DFT results

LDA predicts that C1 Nb1 Si1 W1 (space group #25) has a volume of the conventional unit cell (4 atoms) of 52.93 Å³ and a volume per atom of 13.23 Å³. SevenNet-l3i5 (machine-learned potential) gives Cs2 Sn1 Zn1 (space group #63) (remark: doubtful: it relaxed to a cell whose proportions differ from the given one's by over 8%) a volume of the conventional unit cell (Z = 4) of 723.5 Å³ and a volume per atom of 45.22 Å³. r2SCANh gives Li4Ba3Sn2N6 (space group C2/m) a volume of the conventional unit cell of 468.9 Å³ and a number of atoms in the cell of 30. PET-OMat-S (machine-learned potential) gives Al3 Ni1 Pt2 (space group #115) a volume of the conventional unit cell of 100.8 Å³ and a number of formula units Z of 1. PBEsol predicts that S3 Se3 V2 Zn2 (space group #6) (remark: doubtful: it relaxed to a cell whose proportions differ from the given one's by over 8%) has a volume of the conventional unit cell (10 atoms) of 187.7 Å³ and a volume per atom of 18.77 Å³. BEEF-vdW gives Al2 Rh3 Y1 (space group #191) a volume of the conventional unit cell of 103.3 Å³ and a number of atoms in the cell of 6. PBEsol gives H2 Sr2 Te1 (space group #12) (remark: doubtful: it relaxed to a cell whose proportions differ from the given one's by over 8%) a volume of the conventional unit cell (Z = 2) of 216.4 Å³. r²SCAN predicts that Cm2GeMoO8 (space group #82) has a volume of the conventional unit cell of 307.4 Å³, a number of atoms in the cell of 24 and a volume per atom of 12.81 Å³.